Calculated properties

DFT-r2SCAN predicts that orthorhombic NaMnB4 (space group Pbam) has a conventional cell volume of 223.2 Å³ and a number of atoms in the cell of 24.

DFT-PBEsol predicts that tetragonal YCo2P2 (space group I4/mmm) has a conventional cell volume (10 atoms) of 133.6 Å³.

rVV10 gives C26H8F4N4S2 (space group P21/c) a conventional cell volume of 1008 Å³ and a number of formula units Z of 2.

r2SCANh predicts that CdMg4SeTe4 (space group Imm2) has a conventional cell volume (20 atoms) of 648.2 Å³.

MACE-MPA-0 (machine-learned potential) gives Hf2CoGe2 (space group P4/mbm) a conventional cell volume (Z = 2) of 166.2 Å³.

DFT-PBE gives LaRuCo2Ga6 (space group Cmcm) a conventional cell volume (40 atoms) of 716.4 Å³.

r2SCANh predicts that Li2SrSnTe4 (space group I-42m) has a conventional cell volume (Z = 2) of 515.5 Å³.

HSEsol predicts that hexagonal digallium trisulfide (space group P6122) has a conventional cell volume of 637.2 Å³ and a number of formula units Z of 6.

DFT-r2SCAN gives Ag3Sb (space group Pmm2) a conventional cell volume (Z = 1) of 78.89 Å³.

r2SCAN+D3(BJ) gives In3AlGa2S3Se3 (space group Cm) a conventional cell volume of 608.9 Å³ and a number of formula units Z of 2.

DFT-PBE predicts that zinc-blende Sn0.5Ge0.5 has a conventional cell volume (8 atoms) of 240.2 Å³.

DFT-r2SCAN predicts that trigonal AlSnAsO6 (space group P312) has a conventional cell volume of 88.47 Å³ and a number of formula units Z of 1.

OFR2 gives Hf2Au3Rh (space group P4mm) a conventional cell volume (Z = 1) of 104.3 Å³ and a volume per atom of 17.39 Å³.

DFT-PBEsol gives hexagonal Ti12In2GaSn (space group P-6m2) a conventional cell volume of 272.1 Å³, a number of formula units Z of 1 and a volume per atom of 17.01 Å³.

r2SCAN+rVV10 predicts that trigonal TlLaCdCl6 (space group P-31c) has a conventional cell volume of 570.2 Å³, a number of formula units Z of 2 and a volume per atom of 31.68 Å³.

DFT-r2SCAN predicts that orthorhombic ZnSnAsSb (space group I212121) has a conventional cell volume (Z = 4) of 454.0 Å³.